Calculated properties

BaTeF6 in C2/m, #12 / DFT-r2SCAN / cell volume V (16 atoms): 405.3 Å³
lanthanum dioxycarbonate in Cmcm, #63 / DFT-PBE / cell volume V: 468.2 Å³ / number of atoms in the cell: 32
C10H10O2S2 in C2/c, #15 / r2SCAN+rVV10 / cell volume V (Z = 4): 972.2 Å³ / volume per atom: 10.13 Å³
BaPb2C2O6F2 in R-3m, #166 / r2SCAN+rVV10 / cell volume V (hexagonal axes, 39 atoms): 531.7 Å³
AuClF in P-1, #2 / r2SCAN+rVV10 / cell volume V: 111.6 Å³ / number of formula units Z: 2
BaMgAg2V2O8 in P-3, #147 / SCAN+rVV10 / cell volume V: 186.2 Å³ / number of formula units Z: 1
Na2U3F12 in P3, #143 / DFT-r2SCAN / cell volume V (Z = 1): 242.2 Å³
PtBr2 in C2/m / r2SCAN+D4 / cell volume V (6 atoms): 165.3 Å³
CABB in Fm-3m, #225 / PET-OMat-S (machine-learned potential) / cell volume V: 1513 Å³ / number of atoms in the cell: 40
Sc5Si3 in P63/mcm, #193 / rev-vdW-DF2 / cell volume V (Z = 2): 309.4 Å³
Zr2MnZn in P4/mmm, #123 / DFT-r2SCAN / cell volume V (4 atoms): 68.57 Å³
BaMgBiCl in P4/nmm, #129 / DFT-PBEsol / cell volume V (8 atoms): 283.2 Å³ / volume per atom: 35.41 Å³